Task: estimate the a learned potential, on slabs that it relaxed and DFT didn't result for Y3C (C2/m, No. 12).
Answer: area-weighted surface energy of the Wulff shape (MLIP-relaxed slabs, no DFT relaxation) 1.16 J m-2, area fraction of the dominant facet family in the Wulff shape (MLIP-relaxed slabs, no DFT relaxation) 30 %, equilibrium crystal shape (ECS) flatness (slabs relaxed by ML potential, not DFT) 1.15, Wulff shape elongation (MLIP-relaxed slabs, no DFT relaxation) 1 and sphericity of the equilibrium crystal shape from slabs relaxed with a machine-learning potential rather than DFT 0.94